Within r²SCAN, hexagonal Sr$_2$FeGa$_3$ in P6$_3$/mmc is found to have an energy above the convex hull of 192 meV atom⁻¹, an energy of cohesion of 3.07 eV atom⁻¹, a N(E$_F$) of 0.32 per eV per atom, an unrenormalized Sommerfeld coefficient γ$_0$ of 4.50 mJ/(mol K²) and a density of 5.40 g cm⁻³. ZnO–In$_2$O$_3$–SnO$_2$–Ga$_2$O$_3$ glass (62.4 mol% ZnO, 12.7 mol% In$_2$O$_3$, 22 mol% SnO$_2$, 2.9 mol% Ga$_2$O$_3$) was studied in r2SCAN+rVV10 (remark: a learned potential made the glass), where its vibrational entropy at 300 K equals 2.69 k_B per atom and its E$_{ZPE}$ equals 61.0 meV atom⁻¹. Within r²SCAN, trigonal Cu$_2$ScInO$_4$ in P-3m1 is found to have a vibrational contribution to the entropy at 50 K of 18.4 J/(mol K), a vibrational contribution to the entropy at 100 K of 55.2 J/(mol K), a vibrational contribution to the entropy at 200 K of 124.8 J/(mol K), a vibrational contribution to the entropy at 298 K of 182.4 J/(mol K), a vibrational contribution to the entropy at 600 K of 304.8 J/(mol K) and a vibrational contribution to the entropy at 1000 K of 402.4 J/(mol K). tetragonal PdAg$_4$Au$_4$ in I4/mmm was studied in r²SCAN, where its energy above the convex hull equals 11 meV atom⁻¹, its energy of cohesion equals 3.34 eV atom⁻¹, its N(E$_F$) equals 0.27 per eV per atom, its unrenormalized Sommerfeld coefficient γ$_0$ equals 5.67 mJ/(mol K²), its density equals 14.31 g cm⁻³ and its energy of formation including the spin-orbit interaction equals -0.085 eV atom⁻¹. orthorhombic Ir$_2$PtNi in Pmmm was studied in GGA-PBEsol, where its minimum optical phonon frequency ω$_{min}$ at the Γ point (imaginary modes negative) equals 102.8 cm-1, its isotropically averaged linear thermal expansion coefficient (TEC) at 300 K equals 7.609 10⁻⁶/K, its Grüneisen parameter at 300 K equals 2.423, its isobaric heat capacity at 300 K equals 100.44 J/(mol K) and its S at 298.15 K equals 142.12 J/(mol K). Within PBEsol+DMFT, hexagonal ScTiIr in P-62m is found to have a Sommerfeld coefficient of 10.617 mJ/(mol K²). orthorhombic Sc$_2$IrAgGa$_4$ in Amm2 was studied in r²SCAN, where its energy above the convex hull equals 72 meV atom⁻¹, its energy of cohesion equals 4.28 eV atom⁻¹, its N(E$_F$) equals 0.39 per eV per atom, its unrenormalized Sommerfeld coefficient γ$_0$ equals 7.36 mJ/(mol K²), its density equals 8.14 g cm⁻³ and its energy of formation including the spin-orbit interaction equals -0.607 eV atom⁻¹. hexagonal GeSe was studied in r2SCAN+rVV10, where its heat capacity at constant volume (50 K) equals 18.6 J/(mol K), its heat capacity at constant volume (100 K) equals 35.6 J/(mol K), its heat capacity at constant volume (200 K) equals 45.4 J/(mol K), its heat capacity at constant volume (298 K) equals 47.8 J/(mol K), its heat capacity at constant volume (600 K) equals 49.4 J/(mol K) and its heat capacity at constant volume (1000 K) equals 49.6 J/(mol K). In the lab, GeSe (Pnma) shows a heat capacity of 49.9 J/(mol K) (298 K). Mg3Pd2Sn2 in C2/m was studied in r²SCAN, where its energy above the convex hull equals 59 meV atom⁻¹, its energy of cohesion equals 3.29 eV atom⁻¹, its N(E$_F$) equals 0.29 per eV per atom, its unrenormalized Sommerfeld coefficient γ$_0$ equals 4.76 mJ/(mol K²), its density equals 6.36 g cm⁻³ and its energy of formation including the spin-orbit interaction equals -0.453 eV atom⁻¹. Within r²SCAN, tetragonal NbCu in P4/mmm is found to have a minimum optical phonon frequency ω$_{min}$ at the Γ point (imaginary modes negative) of 182.2 cm-1, an isotropically averaged linear thermal expansion coefficient (TEC) at 300 K of 9.727 10⁻⁶/K, a Grüneisen parameter at 300 K of 1.863, an isobaric heat capacity at 300 K of 49.24 J/(mol K) and a S at 298.15 K of 67.66 J/(mol K). Within r²SCAN, rock salt BaO in Fm-3m is found to have an isotropically averaged linear thermal expansion coefficient (TEC) at 300 K of 14.45 10⁻⁶/K, a Grüneisen parameter at 300 K of 1.806, an isobaric heat capacity at 300 K of 48.00 J/(mol K) and a S at 298.15 K of 71.86 J/(mol K). Measurements on BaO (Fm-3m) find a linear thermal expansion coefficient of 12.8 10⁻⁶/K, a Grüneisen parameter of 1.631 (rock salt, 298 K), a heat capacity of 11.34 cal/(mol K) (298 K) and a standard entropy of 70.2 J/(mol K) (298 K). hexagonal Ru in P6$_3$/mmc was studied in r²SCAN, where its energy above the convex hull equals 89 meV atom⁻¹, its energy of cohesion equals 6.21 eV atom⁻¹, its N(E$_F$) equals 1.06 per eV per atom, its unrenormalized Sommerfeld coefficient γ$_0$ equals 2.49 mJ/(mol K²) and its density equals 12.4 g cm⁻³. Measurements on Ru (A3, P63/mmc) find a Sommerfeld coefficient of 2.8 mJ/(mol K²). Measurements on Ru (hcp, P63/mmc) find a cohesive energy of 6.615 eV per atom (0 K) and a density of 12.41 g/cm³ (298 K, uncertain). Ta5Mo3 in P4/mmm was studied in PBEsol+DMFT, where its Sommerfeld coefficient equals 19.536 mJ/(mol K²). monoclinic CoNi$_5$ in C2/m was studied in r²SCAN, where its energy above the convex hull equals 9 meV atom⁻¹, its energy of cohesion equals 4.67 eV atom⁻¹, its N(E$_F$) equals 0.98 per eV per atom, its unrenormalized Sommerfeld coefficient γ$_0$ equals 13.86 mJ/(mol K²) and its density equals 9.25 g cm⁻³. monoclinic K$_2$In$_3$Br$_8$ in C2/m was studied in r2SCAN+rVV10, where its energy above the convex hull equals 61 meV atom⁻¹, its energy of cohesion equals 2.88 eV atom⁻¹, its N(E$_F$) equals 0.18 per eV per atom, its unrenormalized Sommerfeld coefficient γ$_0$ equals 5.6 mJ/(mol K²) and its density equals 4.19 g cm⁻³. rhombohedral Sb$_4$Te$_3$ in R-3m was studied in r2SCAN+rVV10, where its energy above the convex hull equals 6 meV atom⁻¹, its energy of cohesion equals 2.76 eV atom⁻¹, its N(E$_F$) equals 0.03 per eV per atom, its unrenormalized Sommerfeld coefficient γ$_0$ equals 0.49 mJ/(mol K²), its density equals 6.41 g cm⁻³ and its energy of formation including the spin-orbit interaction equals -0.080 eV atom⁻¹. orthorhombic YbRhGe in Pnma was studied in r²SCAN, where its energy above the convex hull equals 0.0 meV atom⁻¹, its energy of cohesion equals 4.70 eV atom⁻¹, its N(E$_F$) equals 1.06 per eV per atom, its unrenormalized Sommerfeld coefficient γ$_0$ equals 7.53 mJ/(mol K²), its density equals 10.49 g cm⁻³ and its energy of formation including the spin-orbit interaction equals -0.947 eV atom⁻¹. tetragonal Sr$_2$Pt$_4$CuAs$_3$ in P-4m2 was studied in r²SCAN, where its energy above the convex hull equals 68 meV atom⁻¹, its energy of cohesion equals 4.67 eV atom⁻¹, its N(E$_F$) equals 0.42 per eV per atom, its unrenormalized Sommerfeld coefficient γ$_0$ equals 9.9 mJ/(mol K²), its density equals 10.63 g cm⁻³ and its energy of formation including the spin-orbit interaction equals -0.759 eV atom⁻¹. Within GGA-PBEsol, SnSi3 in Cmcm is found to have a minimum optical phonon frequency ω$_{min}$ at the Γ point (imaginary modes negative) of 51.58 cm-1, an isotropically averaged linear thermal expansion coefficient (TEC) at 300 K of 3.258 10⁻⁶/K, a Grüneisen parameter at 300 K of 0.486, an isobaric heat capacity at 300 K of 85.12 J/(mol K) and a S at 298.15 K of 102.20 J/(mol K). hexagonal CaVB$_4$ in P6/mmm was studied in r²SCAN, where its energy above the convex hull equals 81 meV atom⁻¹, its energy of cohesion equals 5.77 eV atom⁻¹, its N(E$_F$) equals 0.39 per eV per atom, its unrenormalized Sommerfeld coefficient γ$_0$ equals 5.52 mJ/(mol K²) and its density equals 3.86 g cm⁻³. Within PBEsol+DMFT, orthorhombic NbVN$_2$ in Pmm2 (superlattice with 1/1 periodicity) is found to have a Sommerfeld coefficient of 1.076 mJ/(mol K²). tetragonal BaCo$_2$N$_2$ in I4/mcm was studied in r²SCAN, where its energy above the convex hull equals 36 meV atom⁻¹, its energy of cohesion equals 4.59 eV atom⁻¹, its N(E$_F$) equals 0.21 per eV per atom, its unrenormalized Sommerfeld coefficient γ$_0$ equals 2.45 mJ/(mol K²) and its density equals 5.73 g cm⁻³. Within ab initio molecular dynamics (r2SCAN, at a learned potential's melting point), PrRhIn in P-62m is found to have a latent heat of fusion (AIMD) of 69.3 kJ/mol, a volume expansion on melting ΔV/V$_s$ of 7.5 %, a solid-phase volume V$_s$ at the calculated T$_m$ (AIMD) of 24.14 A^3/atom, a ρ$_{liq}$ at the calculated T$_m$ (AIMD) of 7.65 g cm⁻³, an average atomic diffusion coefficient in the melt at the calculated melting point (AIMD) of 1.4 10⁻⁵ cm²/s and a DFT-MD melt DOS(E$_F$) at the computed melting point of 0.64 per eV and atom. Zr2TiCu3 in P4/mmm was studied in PBEsol+DMFT, where its Sommerfeld coefficient equals 23.322 mJ/(mol K²). Within r²SCAN, cubic ScCo$_3$C in Pm-3m is found to have a minimum optical phonon frequency ω$_{min}$ at the Γ point (imaginary modes negative) of 154.8 cm-1, an isotropically averaged linear thermal expansion coefficient (TEC) at 300 K of 7.756 10⁻⁶/K, a Grüneisen parameter at 300 K of 1.659, an isobaric heat capacity at 300 K of 106.55 J/(mol K) and a S at 298.15 K of 116.80 J/(mol K). Within PBEsol+DMFT, hexagonal TiN in P-6m2 (in the MoN lattice) is found to have a Sommerfeld coefficient of 9.108 mJ/(mol K²). Measurements on unstrained TiN (B1, Fm-3m) find a Sommerfeld coefficient of 3.3 mJ/(mol K²) (low-temperature specific heat). tetragonal CuGaAl$_6$ in P4/mmm was studied in r²SCAN, where its energy above the convex hull equals 86 meV atom⁻¹, its energy of cohesion equals 3.53 eV atom⁻¹, its N(E$_F$) equals 0.37 per eV per atom, its unrenormalized Sommerfeld coefficient γ$_0$ equals 7.04 mJ/(mol K²) and its density equals 3.99 g cm⁻³. tetragonal ScNi$_2$Zn$_4$ in I4/mmm was studied in r²SCAN, where its energy above the convex hull equals 51 meV atom⁻¹, its energy of cohesion equals 3.04 eV atom⁻¹, its N(E$_F$) equals 0.44 per eV per atom, its unrenormalized Sommerfeld coefficient γ$_0$ equals 7.28 mJ/(mol K²) and its density equals 7.37 g cm⁻³. tetragonal VFe$_4$ in P4$_2$/m was studied in r²SCAN, where its energy above the convex hull equals 6 meV atom⁻¹, its energy of cohesion equals 4.76 eV atom⁻¹, its N(E$_F$) equals 0.37 per eV per atom, its unrenormalized Sommerfeld coefficient γ$_0$ equals 4.40 mJ/(mol K²) and its density equals 7.65 g cm⁻³. Within PBEsol+DMFT, tetragonal Co$_4$AgIr in P4/mmm is found to have a Sommerfeld coefficient of 101.58 mJ/(mol K²). cubic Rh$_5$IrS$_8$ in F-43m was studied in r²SCAN, where its energy above the convex hull equals 85 meV atom⁻¹, its energy of cohesion equals 4.65 eV atom⁻¹, its N(E$_F$) equals 0.41 per eV per atom, its unrenormalized Sommerfeld coefficient γ$_0$ equals 13.6 mJ/(mol K²), its density equals 6.80 g cm⁻³ and its energy of formation including the spin-orbit interaction equals -0.512 eV atom⁻¹. Within r²SCAN, hexagonal LaNiSb in P-6m2 is found to have an energy above the convex hull of 69 meV atom⁻¹, an energy of cohesion of 4.66 eV atom⁻¹, a N(E$_F$) of 0.55 per eV per atom, an unrenormalized Sommerfeld coefficient γ$_0$ of 3.87 mJ/(mol K²), a density of 7.40 g cm⁻³ and an energy of formation including the spin-orbit interaction of -0.954 eV atom⁻¹.